## Eu2B5O9Cl in Pnn2
DFT-r2SCAN results
calculated band gap of the nonpolar reference structure: 0.48 eV

## rhombohedral cobalt indium tin oxide CoIn<sub>2</sub>SnO<sub>6</sub> in R3
r2SCAN+U results
calculated band gap of the nonpolar reference structure: 1.37 eV